Compound  Symmetry  Case  Method  Remark  Result
Rb₂AgF₆  I4/mmm, no. 139  -  r²SCAN shifted to the HSE06 gap  -  refractive index n (λ → ∞) 1.70; high-frequency dielectric constant 2.90; n at 589 nm 1.80; long-wavelength birefringence 0.047; birefringence at a wavelength of 589 nm 0.118; direct absorption edge (α = 1 μm⁻¹) 2.41 eV
Mg₃BiSb  P3m1, no. 156  Mössbauer hyperfine parameters of 121Sb  r²SCAN+rVV10  -  isomeric shift of Sb referred to InSb 1.21 mm/s; electric quadrupole interaction parameter eQV_zz for antimony -0.79 mm/s; electric field gradient V_zz at Sb 1.81 ×10²¹ V/m²; asymmetry parameter of the electric field gradient at Sb 0.00
cubic perovskite BaSnO₃  -  (100) facet  DFT (r2SCAN)  -  specific surface energy 1.21 J m-2
bixbyite In₂O₃  -  diffusion of interstitial carbon, net charge +4  DFT (r2SCAN)  this method missed its lab check  energy barrier for migration in three dimensions 1.75 eV